{"compound": "Mn4CP", "space_group": "I422", "method": "DFT-HSE06", "remark": "doubtful: it relaxed to a cell whose proportions differ from the given one's by over 8%; without LO-TO splitting", "highest-frequency Γ mode without LO–TO splitting [cm^-1]": 397}